Sr₈Pd₃Pt₂ intermetallic in Cmmm, no. 65 was studied in DFT (r2SCAN), where its mean Bader effective charge Q_B of Sr equals 1.23 e, its mean Bader effective charge Q_B of Pd equals -1.75 e and its mean Bader effective charge Q_B of Pt equals -2.28 e. Within r²SCAN+rVV10, Y₈SiTe₄Se₃ in R3̄m, no. 166 is found to have a second-order elastic constant C11 of 126 GPa, a second-order elastic constant C12 of 36.9 GPa, a second-order elastic constant C13 of 52.8 GPa, a second-order elastic constant C33 of 114 GPa, a second-order elastic constant C44 of 59.0 GPa and a second-order elastic constant C14 of -23.5 GPa. rubidium silver copper fluoride (Rb₂AgCu₂F₇) in I4/mmm, no. 139 was studied in r²SCAN+U, where its per-atom electron population of the occupied Rb(4p) states equals 6.0, its barycentre of the filled part of the Rb 4p band referenced to the valence band edge E_v equals -9.26 eV, its per-atom electron population of the occupied Ag(4d) states equals 10, its barycentre of the filled part of the Ag 4d band referenced to the valence band edge E_v equals -0.89 eV, its per-atom electron population of the occupied Cu(3d) states equals 9.1 and its barycentre of the filled part of the Cu 3d band referenced to the valence band edge E_v equals -3.61 eV. Within DFT (r2SCAN), YPt₄In₆ intermetallic in I4̄2m, no. 121 is found to have a mean atomic volume of 22 Å³/atom. Within DFT (r2SCAN), yttrium palladium arsenide (Y₂Pd₆As₃) in P6̄2m, no. 189 is found to have a K_0 of 126 GPa. BeSe (beryllium selenide) in P4₂/mnm, no. 136 was studied in DFT (r2SCAN), where its Fröhlich polaron constant α of conduction electrons equals 0.476, its electron-polaron binding energy E_b equals 33 meV, its electron polaron mass equals 0.49 m₀, its Fröhlich coupling constant α for holes equals 0.666, its hole polaron stabilization energy equals 47 meV and its hole effective mass including the polaron correction equals 0.85 m₀. Within DFT (r2SCAN), Mn2NiAl in F-43m is found to have a mean atomic volume of 13 Å³/atom. CoSi₃₁B₁₆P₁₆ in C2, no. 5 was studied in DFT (r2SCAN) (remark: the magnetic order is undecided), where its maximum local magnetic moment equals 1.06 Bohr magnetons, its spontaneous magnetization equals 0.01 T and its FM stabilisation energy against the most favourable competing order equals 0.0 meV per magnetic atom. MgCd2MnTe4 in Pmm2 was studied in r²SCAN+rVV10, where its separation of the two highest valence bands in the VBM spin channel equals 0.00 eV. Within hybrid DFT (HSE06), CaFeOS in Cmc2₁, no. 36 is found to have a ΔE_f of -2.0 eV atom⁻¹. barium gold arsenide (Ba₈AuAs₅) in I4̄, no. 82 was studied in r²SCAN+rVV10, where its minimum barium–arsenic bond distance d_min equals 3.23 Å and its minimum barium–gold bond distance d_min equals 3.43 Å. FeGeOSe in Pca2₁, no. 29 was studied in DFT (r2SCAN), where its average on-site plus induced spin moment μ_s per Fe equals 4 Bohr magnetons.